Crystal & Space group & System & Functional & Remark & Result \\
\hline
cubic magnesium zinc selenide Mg3ZnSe4 & P-43m, cubic & antisite Zn on the Se sublattice (Zn_Se) & r2SCAN+rVV10 with HSE06 band edges & further charges may be stable & N_unpaired (q = +4) 0.00; N_unpaired (q = +2) 0.00; N_unpaired (q = +1) 1; N_unpaired (q = 0) 0.00; N_unpaired (q = -1) 1 \\
ScAl3N4 & Cm & Si on Al's site, site 2a at 0.49 0 0.49 & r2SCAN with HSE06 band edges & further charges may be stable & N_unpaired (q = +1) 0.00; N_unpaired (q = 0) 1 \\
cubic indium aluminum phosphide InAl3P4 & P-43m, cubic & native Al interstitial (Al_i) & r2SCAN with HSE06 band edges & further charges may be stable & N_unpaired (q = +3) 0.00; N_unpaired (q = +2) 1; N_unpaired (q = +1) 0.00 \\
tetragonal strontium gallium aluminum sulfide SrGaAlS4 & P4/nbm, tetragonal & Fe at the Ga position (Fe_Ga) & r2SCAN with HSE06 band edges & - & N_unpaired (q = +1) 4; N_unpaired (q = 0) 5; N_unpaired (q = -1) 4 \\
hexagonal yttrium scandium oxide YScO3 & P63cm, hexagonal & Mg at the Sc position (Mg_Sc) & r2SCAN with HSE06 band edges & - & N_unpaired (q = +1) 0.00; N_unpaired (q = 0) 1; N_unpaired (q = -1) 0.00 \\
cubic Sc2O3 & Ia-3 & H on O's site & r2SCAN with HSE06 band edges & - & N_unpaired (q = +1) 0.00; N_unpaired (q = 0) 1; N_unpaired (q = -1) 0.00 \\
cubic Cs2GeCl6 & Fm-3m, cubic & Sb at the Ge position (Sb_Ge) & r2SCAN+rVV10 with HSE06 band edges & - & N_unpaired (q = +1) 0.00; N_unpaired (q = 0) 1; N_unpaired (q = -1) 0.00 \\
La6WO12 & R-3 & C on O's site, site 18f at 0.04 0.86 0.89 & r2SCAN with HSE06 band edges & - & N_unpaired (q = +4) 0.00; N_unpaired (q = +3) 1; N_unpaired (q = +2) 0.00; N_unpaired (q = +1) 1; N_unpaired (q = 0) 0.00; N_unpaired (q = -2) 0.00 \\
tetragonal indium gallium nitride InGaN2 & I-42d, tetragonal & native N interstitial (N_i) & r2SCAN with HSE06 band edges & further charges may be stable & N_unpaired (q = +3) 0.00; N_unpaired (q = +2) 1; N_unpaired (q = +1) 2 \\
monoclinic V2O9Se2 & P21/c, monoclinic & Li interstitial (Li_i) & r2SCAN+rVV10 with HSE06 band edges & further charges may be stable & N_unpaired (q = +1) 0.00; N_unpaired (q = 0) 1 \\
stannite-type HgCu2SiTe4 & - & P at the Si position (P_Si) & r2SCAN+rVV10 with HSE06 band edges & - & N_unpaired (q = +1) 0.00; N_unpaired (q = 0) 1 \\
rhombohedral barium lead fluoride BaPbF6 & R-3, rhombohedral & native F interstitial (F_i) & r2SCAN with HSE06 band edges & - & N_unpaired (q = +1) 0.00; N_unpaired (q = 0) 1; N_unpaired (q = -1) 0.00 \\
tetragonal ZnBeSi2As4 & I-4, tetragonal & vacancy on the Be sublattice (V_Be) & r2SCAN with HSE06 band edges & - & N_unpaired (q = 0) 0.00; N_unpaired (q = -1) 1; N_unpaired (q = -2) 0.00 \\
tetragonal indium aluminum antimonide InAlSb2 & I-42d, tetragonal & antisite Sb on the Al sublattice (Sb_Al) & r2SCAN+rVV10 with HSE06 band edges & - & N_unpaired (q = +2) 0.00; N_unpaired (q = +1) 1; N_unpaired (q = 0) 0.00 \\
α-Al2O3 & - & B at the O position (B_O) & r2SCAN with HSE06 band edges & further charges may be stable & N_unpaired (q = -3) 0.00 \\
beta-HfSrS3 & - & native Hf interstitial (Hf_i) & r2SCAN with HSE06 band edges & further charges may be stable & N_unpaired (q = +4) 0.00; N_unpaired (q = +3) 1; N_unpaired (q = +1) 1 \\